DFT results

compound & space group & method & remark & result \\
\hline
Ti5CuNi2 & I4/mmm & r²SCAN+rVV10 & - & unit cell volume 226.2 Å³; number of formula units Z 2 \\
As2PdY2 & P6_3mc, hexagonal & r²SCAN+D3(BJ) & - & volume of the unit cell (Z = 2) 216.3 Å³ \\
SC16 gallium monoarsenide & - & DFT (PBE) & - & cell volume (16 atoms) 353.2 Å³; volume per atom 22.07 Å³ \\
TaTi2W6 & C2/m, monoclinic & HSE12 & - & unit cell volume (18 atoms) 288.3 Å³ \\
CsVMoO6 & Ima2 & DFT (r2SCAN) & - & volume of the conventional unit cell (Z = 4) 532.4 Å³ \\
CaMg3Nb5 & Cm, monoclinic & DFT (r2SCAN) & - & cell volume (144 atoms) 3133 Å³; volume per atom 21.76 Å³ \\
TiNbMo5 & Fmm2 & BEEF-vdW & - & cell volume V 453.5 Å³; number of formula units Z 4; volume per atom 16.19 Å³ \\
La6ZnGaIn4 & I4/mmm & hybrid DFT (HSE06) & - & unit-cell volume (Z = 2) 709.7 Å³ \\
YBa2Cu3O7 & Pmmm & DFT (r2SCAN) & - & volume of the conventional unit cell 172.1 Å³; number of formula units Z 1; volume per atom 13.24 Å³ \\
HfO8V2W & Cmmm, orthorhombic & PET-OMat-S (machine-learned potential) & - & unit-cell volume 279.5 Å³; number of atoms in the cell 24; volume per atom 11.64 Å³ \\
Pb2SeSnTe3Zn & Pm, monoclinic & DFT (r2SCAN) & - & volume of the unit cell 259.1 Å³; number of atoms in the cell 8; volume per atom 32.39 Å³ \\
F7MnSnTl & Cmcm, orthorhombic & PBE+U & - & unit cell volume 624.8 Å³; number of atoms in the cell 40 \\
zircon gadolinium orthovanadate & - & r²SCAN, at 300 K with vibrations & - & conventional cell volume 332.2 Å³; number of atoms in the cell 24 \\
MoN2W & P6_3/mmc, hexagonal & DFT (PBE) & - & unit-cell volume 81.51 Å³; number of formula units Z 2; volume per atom 10.19 Å³ \\
SbSnTe & R-3m, rhombohedral & r²SCAN+rVV10 & - & conventional cell volume (hexagonal axes, 18 atoms) 619.6 Å³ \\
cadmoselite (cadmium(II) selenide) & - & DFT (r2SCAN) & - & volume of the conventional unit cell (Z = 2) 115.5 Å³; volume per atom 28.86 Å³ \\
Mo4Co3Ir & Pmm2 & DFT (r2SCAN) & - & cell volume (8 atoms) 106.3 Å³ \\
Be2RuSi & Fm-3m, cubic & DFT (r2SCAN) & - & cell volume V (16 atoms) 165.1 Å³; volume per atom 10.32 Å³ \\
Al2La5Sb & I4/mcm, tetragonal & DFT (r2SCAN) & - & volume of the conventional unit cell (32 atoms) 1012 Å³; volume per atom 31.62 Å³ \\
AlLaO6PbTi & F-43m, cubic & DFT (r2SCAN) & - & unit-cell volume (Z = 4) 460.3 Å³ \\
EuPtSb & F-43m & DFT (r2SCAN) & - & unit cell volume (Z = 4) 306.1 Å³ \\
AgMn4Se8Zn & F-43m, cubic & DFT (r2SCAN) & - & unit cell volume (56 atoms) 1228 Å³ \\
β-scandium oxide hydroxide & - & r²SCAN+rVV10 & - & cell volume (Z = 2) 75.04 Å³; volume per atom 9.380 Å³ \\
AlInZr2 & P4/mmm, tetragonal & DFT-LDA & - & unit cell volume 77.75 Å³; number of formula units Z 1; volume per atom 19.44 Å³ \\
C11H19Cl4N3O2Sn & P-1, triclinic & r²SCAN+rVV10 & - & unit cell volume (Z = 2) 867.2 Å³ \\
Ge3Si3Sn2 & Pm, monoclinic & GFN1-xTB (tight binding) & - & unit cell volume 200.7 Å³; number of formula units Z 1 \\
C4H20Al4Cl2P2O6 & P-1 & rVV10 & doubtful: the cell isn't fully relaxed & unit cell volume 420.8 Å³; number of atoms in the cell 38 \\
bismuth oxyselenide (Bi2O2Se) & I4/mmm, tetragonal & r²SCAN+D3(BJ) & - & cell volume V 183.1 Å³; number of formula units Z 2 \\
HfTe2Tl & R-3m, rhombohedral & DFT (r2SCAN) & - & volume of the unit cell (hexagonal axes, Z = 3) 380.6 Å³ \\
P2Se6TlY & P2_1, monoclinic & DFT (r2SCAN) & - & volume of the conventional unit cell 538.2 Å³; number of formula units Z 2; volume per atom 26.91 Å³ \\
AlAsGa2Te3 & Cm, monoclinic & hybrid DFT (HSE06) & - & cell volume V 404.7 Å³; number of atoms in the cell 14 \\
Ag3Zn12Al & P4/mmm & DFT (r2SCAN) & - & volume of the unit cell 237.4 Å³; number of atoms in the cell 16 \\